Computed values

Compound	Symmetry	Method	Result
RuMo₂Se₄	P1	r²SCAN	conventional cell volume (14 atoms) 304.4 Å³
Y2S3	Pbcn	r²SCAN	conventional cell volume 489.0 Å³; number of formula units Z 4
Y₂Cu₂Ga	Cmmm	PBEsol	conventional cell volume (10 atoms) 193.3 Å³
Cs₂PtI₅	P4/mmm	r2SCAN+rVV10	conventional cell volume 708.6 Å³; number of formula units Z 2; volume per atom 44.29 Å³